## NaLi7O4 (P-43m)
PBE+D2 results
volume of the unit cell: 99.12 Å³
number of formula units Z: 1

## Cu$_3$PSe$_2$S$_2$ (Pmn2$_1$)
DFT (r2SCAN) results
volume of the unit cell: 299.2 Å³
number of atoms in the cell: 16

## Pd$_2$RhFe (Fm$\bar{3}$m)
MACE-MPA-0 (machine-learned potential) results
volume of the unit cell (16 atoms): 238.8 Å³
volume per atom: 14.92 Å³

## Ca2Al2Te5 (P-3m1)
PBEsol+D3(BJ) results
volume of the unit cell: 274.4 Å³
number of formula units Z: 1
volume per atom: 30.49 Å³